AgLi3Ce2 (R-3m, rhombohedral)
functional: MACE-MPA-0 (machine-learned potential)
unit-cell volume (hexagonal axes): 400.8 Å³
number of formula units Z: 3
volume per atom: 22.27 Å³

Rb2Co2NiS4 (Fmmm)
functional: r2SCAN+rVV10
volume of the unit cell (36 atoms): 772.4 Å³

InCuNiPd (Pmmm, orthorhombic)
functional: r²SCAN
cell volume: 56.44 Å³
number of atoms in the cell: 4

WHgBa2O6 (I4/m, tetragonal)
functional: HSE06
unit cell volume (20 atoms): 299.4 Å³

Na2LiTaO4 (Cm)
functional: PBEsol
unit cell volume: 183.1 Å³
number of formula units Z: 2

SnTa4C2As (P-6m2, hexagonal)
functional: MACE-MPA-0 (machine-learned potential)
conventional cell volume (8 atoms): 120.0 Å³

Tm2O2S (P-3m1)
functional: HSE06
conventional cell volume (5 atoms): 77.55 Å³

CrVNb2 (C2, monoclinic)
functional: vdW-DF2
cell volume V: 129.8 Å³
number of atoms in the cell: 8
volume per atom: 16.23 Å³

Ni3Pt5Ir (P31m, trigonal)
functional: AM05
cell volume: 121.3 Å³
number of atoms in the cell: 9

Pd8PI (P-4, tetragonal)
functional: PBE
cell volume: 165.7 Å³
number of formula units Z: 1

GaPtZrLi (F-43m, cubic)
functional: MS-B86bl
volume of the conventional unit cell: 250.7 Å³
number of atoms in the cell: 16
volume per atom: 15.67 Å³

Sr2PdGa3 (Fmmm)
functional: r²SCAN
volume of the unit cell: 1212 Å³
number of atoms in the cell: 48
volume per atom: 25.25 Å³

Na3As-type Na3P
functional: PBE
unit-cell volume: 188.1 Å³
number of atoms in the cell: 8

Al2Mg2CaN4 (Cm, monoclinic)
functional: PBEsol
unit cell volume: 215.2 Å³
number of atoms in the cell: 18

ZrHfGe2O8 (I-4, tetragonal)
functional: MACE-MPA-0+D3(BJ) (machine-learned potential)
unit cell volume (24 atoms): 253.1 Å³

Ni2Ti13 (P-1, triclinic)
functional: EAM (force field)
cell volume (Z = 1): 253.2 Å³

BiLa2N (P4/nmm, tetragonal)
functional: r2SCAN+rVV10
volume of the conventional unit cell (8 atoms): 219.8 Å³

TcLaNaH7 (P-42_1m, tetragonal)
functional: r²SCAN
unit-cell volume (Z = 2): 225.0 Å³

Zr2Hf3Se10 (C2/m, monoclinic)
functional: rVV10
unit-cell volume: 776.9 Å³
number of atoms in the cell: 30

Zn4PbSeTe4 (R3m, rhombohedral)
functional: PBEsol
volume of the unit cell (hexagonal axes): 885.9 Å³
number of atoms in the cell: 30
volume per atom: 29.53 Å³

rhombohedral AgSbTe2
functional: PBE
unit cell volume (hexagonal axes, Z = 3): 343.9 Å³

1T-VLiS2
functional: MACE-MPA-0 (machine-learned potential)
remark: not the ground state
volume of the unit cell: 61.77 Å³
number of formula units Z: 1

Li3NiBa2Si2 (P3m1, trigonal)
functional: r2SCAN+rVV10
unit cell volume: 178.0 Å³
number of formula units Z: 1

Zn2SeTe (P2, monoclinic)
functional: PBEsol
volume of the unit cell: 271.4 Å³
number of formula units Z: 3

FeTlSe2 (I-42d, tetragonal)
functional: r²SCAN
unit cell volume (Z = 4): 452.5 Å³
volume per atom: 28.28 Å³

VLaNaO4 (P4/nmm, tetragonal)
functional: SevenNet-0 (machine-learned potential)
remark: not the ground state
unit cell volume: 187.6 Å³
number of formula units Z: 2

CaSnP2 (I-42d)
functional: LDA
unit cell volume (Z = 4): 402.4 Å³

TiCu3Al2 (P63/mmc)
functional: HSE06
unit cell volume (Z = 2): 164.5 Å³

AuCsO (I4/mmm, tetragonal)
functional: r2SCAN+rVV10
conventional cell volume: 624.7 Å³
number of atoms in the cell: 24

InGdO3 (R-3c, rhombohedral)
functional: r²SCAN
cell volume V (hexagonal axes, Z = 6): 402.1 Å³
volume per atom: 13.40 Å³

Sc3Y2N5 (R-3m, rhombohedral)
functional: vdW-DF-C09
volume of the unit cell (hexagonal axes, 30 atoms): 373.9 Å³

Sc4YBN6 (P3m1, trigonal)
functional: PBEsol
unit-cell volume: 160.7 Å³
number of formula units Z: 1
volume per atom: 13.39 Å³